Computed values

With LDA, we obtain for rhombohedral Co2PtAl4 (space group #160) (ordered R3m structure with 75% unlike-atom pairs) (remark: doubtful: it includes the strain energy of another functional's geometry) an energy relative to the R-3m order with 100% unlike pairs of -15.08 meV/atom.